Calculated properties

1. Fr3Ra2SbBr4 [P-3m1]: HSE06 hybrid DFT calculated direct gap Eg^dir 1.22 eV
2. Ba1 Ca1 [Pm-3m]: PBEsol with the coupling to phonons Sommerfeld constant γ 13.45 mJ/(mol K²)